Sr3MgSb2O9 (No. 164)
functional: r2SCAN meta-GGA
remark: has imaginary modes
most negative phonon frequency: -137 cm^-1
frequency of the highest phonon mode: 814 cm^-1